DFT results

crystal  symmetry  theory  calculated band gap E_g [eV]
monoclinic Rb2La2PuO6  C2/m  HSE06  3.25
Ag4HgGe2S7  Cc  HSE06  1.64